Simulation summary

| Crystal | Space group | Functional | Result |
|---|---|---|---|
| CaCm2S4 | I-42d | DFT-r2SCAN | net magnetisation 0.00 μB per formula unit |
| Ba2CmTiO6 | Fm-3m | DFT-r2SCAN | net magnetisation 6 μB per formula unit; magnetization 0.47 T; spin polarisation at the Fermi level 100 % |